Calculated properties

We ran r2SCAN + SOC on the palladium chromium telluride Pd2CrTe6 in C2/m and found that its magneto-crystalline anisotropy energy density K_MCA is 0.39 MJ/m³ and its total spin magnetisation (μ₀M_spin) is 0.13 T.

We ran r2SCAN on the Mössbauer hyperfine parameters of 193Ir in scandium tantalum iridium boride Sc2TaIr5B2 in P4/mbm and found that its average isomer shift relative to Ir metal is 0.49 mm/s.